Calculated properties

When orthorhombic Pd₂Al in Pnma is calculated with PET-OMat-S (machine-learned potential), the volume of the unit cell is 176.6 Å³, the number of formula units Z is 4 and the volume per atom is 14.71 Å³.